Simulation summary

Compound; Space group; Method; Result
V₂InC; P6₃/mmc, no. 194; PBEsol+DMFT; electronic heat capacity coefficient 6.968 mJ/(mol K²)
RbBiO₃; Pm3̄m, no. 221; a learned potential, harmonic, on a structure that the potential relaxed and DFT didn't; "edge ratio ν_high/ν_low of the lowest-lying vibrational band gap predicted by an ML potential (1 for a gapless spectrum) 1.03; zero-point energy from a machine-learned potential 43.8 meV per atom; vibrational contribution to the entropy at T = 298 K (ML potential) 143.5 J/(mol K); octahedral rotation mode frequency from a machine-learning interatomic potential (negative values denote imaginary modes) 47 1/cm"
Ru2RhCo4Ni; P4/mmm; PBEsol+DMFT; electronic heat capacity coefficient 46.808 mJ/(mol K²)
La5RhZn4; P4/mmm; r2SCAN meta-GGA; "energy above the convex hull 40 meV per atom; crystal binding energy relative to isolated atoms 3.50 eV per atom; DOS at E_F 0.88 per eV per atom; bare electronic specific heat coefficient γ 20.8 mJ/(mol K²); calculated density 6.84 g/cm³"